DFT results

According to rev-vdW-DF2, monoclinic Re1 S1 Se5 W2 (Cm) has a unit cell volume (18 atoms) of 358.9 Å³.